DFT results

1. GeSnSSe (R-3m, no. 166): PET-MAD-S 1.6 (machine-learned potential) unit cell volume (hexagonal axes) 565.3 Å³, number of atoms in the cell 24
2. Ag3Au4 (Immm, no. 71): r2SCAN+rVV10 unit cell volume (14 atoms) 239.0 Å³, volume per atom 17.07 Å³
3. Rb6Fe2O5 (Cm, no. 8): MACE-MPA-0 (machine-learned potential) conventional cell volume 625.3 Å³, number of formula units Z 2
4. YNb2N4 (Cmcm, no. 63): DFT-r2SCAN unit cell volume 328.2 Å³, number of atoms in the cell 28
5. RuPtCo4Si6 (I-42m, no. 121): PET-OMat-S (machine-learned potential) volume of the conventional unit cell (24 atoms) 324.2 Å³
6. TiAg2Au (P4/nmm, no. 129): DFT-r2SCAN cell volume V 136.8 Å³, number of atoms in the cell 8, volume per atom 17.10 Å³
7. PtPdSi2 (Pmn21, no. 31): rev-vdW-DF2 cell volume V (Z = 2) 121.8 Å³
8. Sc5Ti4N7 (Cm): DFT-r2SCAN unit cell volume (32 atoms) 378.6 Å³, volume per atom 11.83 Å³
9. Sr2TiPbO6 (P4mm): DFT-PBE volume of the conventional unit cell 145.1 Å³, number of atoms in the cell 10
10. LiTaIrIn (F-43m, no. 216): DFT-r2SCAN unit cell volume (Z = 4) 252.2 Å³
11. MoW3Os2Te8 (P1, no. 1): DFT-HSE06 volume of the unit cell (14 atoms) 358.7 Å³
12. GaAl4GeSb4 (I-4, no. 82): DFT-r2SCAN conventional cell volume 561.6 Å³, number of atoms in the cell 20
13. Al2GeS (I-42d, no. 122): DFT-r2SCAN cell volume V (16 atoms) 350.2 Å³
14. Ca2C3 (Pnnm): DFT-r2SCAN unit-cell volume (Z = 2) 171.4 Å³
15. nickel monoaluminide (NiAl) (C2/m, no. 12): DFT-r2SCAN volume of the conventional unit cell 146.2 Å³, number of atoms in the cell 12
16. double perovskite barium magnesium tungstate: DFT-r2SCAN volume of the unit cell (Z = 4) 534.0 Å³
17. TiSi2N4 (R3m, no. 160): PET-MAD-S 1.6 (machine-learned potential) volume of the unit cell (hexagonal axes, 42 atoms) 386.2 Å³
18. Sn3S5Se (R3, no. 146): DFT (LDA) volume of the unit cell (hexagonal axes, Z = 3) 602.7 Å³, volume per atom 22.32 Å³
19. LaZnGa (C2/m): DFT-r2SCAN cell volume V 270.3 Å³, number of formula units Z 4, volume per atom 22.52 Å³
20. CuHg2GaSe3S (Cc, no. 9): DFT-PBEsol unit cell volume (Z = 4) 773.5 Å³
21. InGaAsSb (P3m1, no. 156): DFT-PBE conventional cell volume 120.2 Å³, number of formula units Z 1
22. Heusler Rh2MnGe: B3LYP unit cell volume (Z = 4) 230.2 Å³
23. RbHgF3 (C2/m, no. 12): r2SCAN+rVV10 unit cell volume (Z = 4) 380.8 Å³
24. γ-gallium selenide (R3m, no. 160): DFT (LDA) unit cell volume (hexagonal axes, Z = 6) 280.4 Å³, volume per atom 23.37 Å³